{"formula": "Ag3PO4", "sg": "P-43n", "case": "neutral Ag vacancy, Ag-rich", "xc": "r2SCAN", "ΔEf [eV]": 0.6}
{"formula": "GeLaPPd", "sg": "P4/nmm", "xc": "r2SCAN", "CIELAB lightness L*": 68, "a*": -3, "yellowness (b*)": -8, "CIE 1976 a,b chroma": 8}
{"formula": "copper cadmium gallium sulfide (CuCdGaS₃)", "sg": "Cm", "xc": "HSE06", "remark": "without LO-TO splitting", "highest phonon wavenumber at q = 0 (without LO–TO splitting) [cm-1]": 377}
{"formula": "magnesium rhodium phosphide (Mg₅Rh₆P)", "sg": "C2/m", "case": "nickel dopant on a rhodium site (13-fold site), 1 in every 12 substituted", "xc": "optB86b-vdW", "remark": "doubtful: it includes the strain energy of another functional's geometry", "substitution energy E_sub [eV]": 0.5}
{"formula": "InGa₃N₄ (010) (Cm) [wurtzite (11-20)] with a CaGeN₂ (001) (I-42d) overlayer", "xc": "r2SCAN+rVV10", "ideal work of separation [J m⁻²]": 3.06, "shortest film–substrate distance [angstrom]": 1.89, "interfacial dipole [eV]": -1.85}
{"formula": "AgAu intermetallic", "sg": "Pmma", "case": "lattice parameters set to PdAu values", "xc": "LDA", "density of states N(E) averaged over approximately EF ± 0.2 eV [states/eV per atom]": 0.242, "average Fermi velocity [10⁵ m/s]": 12.15}
{"formula": "B₂CsH₈Tl", "sg": "R-3m", "xc": "r2SCAN", "effective mass of conduction electrons within the a–b plane [m_e]": 0.99, "c-axis electron effective mass [m_e]": 1.9}
{"formula": "W₃Mo₄ intermetallic", "sg": "I4/mmm", "xc": "LDA", "remark": "doubtful", "density of states N(E) averaged over approximately EF ± 0.2 eV [states/eV per atom]": 0.522}
{"formula": "thulium (Tm)", "sg": "Fm-3m", "xc": "r2SCAN", "stiffness matrix element C11 [GPa]": 58.4, "stiffness matrix element C12 [GPa]": 32.3, "stiffness matrix element C44 [GPa]": 30.1}
{"formula": "MgGa2TeO6", "sg": "C2/c", "case": "holes", "xc": "HSE06+SOC", "thermopower at 600 K for a doping level of 1e+18 cm⁻³ [μV/K]": 809, "thermopower at 600 K for a doping level of 1e+19 cm⁻³ [μV/K]": 610, "thermopower at 600 K for a doping level of 1e+20 cm⁻³ [μV/K]": 412, "thermopower at 600 K for a doping level of 1e+21 cm⁻³ [μV/K]": 213}
{"formula": "WNi₃Cd₂ intermetallic", "sg": "P4/mmm", "xc": "HSE06", "density of states N(E) averaged over approximately EF ± 0.2 eV [states/eV per atom]": 0.437}
{"formula": "carbon oxysulfide (COS)", "sg": "R3m", "xc": "r2SCAN+rVV10", "calculated smallest valence-to-conduction band separation at the same k-point [eV]": 5.18}
{"formula": "GeMnNiSiTi₂", "sg": "Pmn2₁", "case": "double counting: fixed, bands: pbesol, kelvin: 600", "xc": "PBEsol+DMFT at 600 K with a fixed double counting", "proportion of states on the magnetic ions at the poorer edge of the DMFT band gap, defined as 0 if the gap is absent or set by a broad band [%]": 0.00}
{"formula": "calcium palladium boride (Ca₂Pd₆B)", "sg": "Fm-3m", "xc": "r2SCAN", "unscreened Drude ħω_p [eV]": 4.05, "lowest plasmon energy ħω_pl [eV]": 10.88, "LSPR quality factor −ε′/ε″ (λ = 633 nm)": 0.16, "fraction of incident sunlight absorbed by an opaque specimen [%]": 45, "visible light transmittance of a 10 nm film [%]": 28, "mean interband ε″ (800–2500 nm)": 19}
{"formula": "Cs2DyLuSe2S2", "sg": "Pm", "xc": "r2SCAN+rVV10", "theoretical density [g cm⁻³]": 5.81, "decomposition energy (negative if stable) [meV per atom]": 14}
{"formula": "sodium lithium beryllium fluoride (NaLiBe₂F₆)", "sg": "C2/c", "xc": "r2SCAN", "size of the Li NMR quadrupolar coupling CQ [MHz]": 0.183, "maximum lithium nuclear quadrupole resonance (NQR) frequency [MHz]": 0.092, "electric field gradient (EFG) Vzz at beryllium nuclei [×10²¹ V/m²]": -0.24, "quadrupole asymmetry parameter for beryllium": 0.13, "size of the Be NMR quadrupolar coupling CQ [MHz]": 0.307, "maximum beryllium nuclear quadrupole resonance (NQR) frequency [MHz]": 0.154}
{"formula": "B19 PtTi", "sg": "Pmma", "case": "+1% (001) biaxial strain", "xc": "HSE06", "density of states N(E) averaged over approximately EF ± 0.2 eV [states/eV per atom]": 0.668, "average Fermi velocity [10⁵ m/s]": 4.264, "elastic strain energy [meV per atom]": 4.029, "average in-plane stress (σxx + σyy)/2 (tensile > 0) [GPa]": 4.019}
{"formula": "strontium tin sulfide (SrSnS₂)", "sg": "P2₁/c", "case": "hole carriers", "xc": "r2SCAN+SOC", "(PF/τ)_max (300 K, abs(S) ≥ 100 μV/K) [×10¹⁰ W/(m K² s)]": 4.3, "(PF/τ)_max (600 K, abs(S) ≥ 100 μV/K) [×10¹⁰ W/(m K² s)]": 15}
{"formula": "yttrium silver selenide (YAgSe₂)", "sg": "C2/m", "case": "+1% (010) biaxial strain", "xc": "PBEsol", "remark": "without LO-TO splitting", "highest phonon wavenumber at q = 0 (without LO–TO splitting) [cm-1]": 198}
{"formula": "Se₅Sn₆Te", "sg": "C2/m", "xc": "r2SCAN+rVV10", "CIELAB lightness L*": 85, "a*": -4, "yellowness (b*)": 0.00, "CIE 1976 a,b chroma": 4}
{"formula": "WCuAl₄ intermetallic", "sg": "P4/mmm", "xc": "PBEsol", "electrical resistivity at 300 K [μΩ-cm]": 22}
{"formula": "rubidium sodium rhodium hydride (Rb₂NaRhH₆)", "sg": "P-3m1", "xc": "r2SCAN+SOC", "valence-band spin splitting [meV]": 0.00, "valence-band spin-splitting coefficient α [eV Å]": 0.00, "conduction band spin-splitting energy [meV]": 0.00, "conduction band spin splitting parameter αc [eV Å]": 0.00}
{"formula": "ordered CdSe₀.₇₅S₀.₂₅", "sg": "Pmn2₁", "case": "indium dopant on a cadmium site, 2a position (0, 0.83, 0.48), optimal growth conditions for forming this defect", "xc": "r2SCAN+rVV10 with HSE06 band edges", "E_f(q = +1, EF = E_VBM) [eV]": -1.34, "E_f(q = 0, EF = E_VBM) [eV]": 0.37}
{"formula": "AsBe₃₂Se₃₁", "sg": "P-43m", "xc": "r2SCAN", "enthalpy of formation [eV per atom]": -0.9}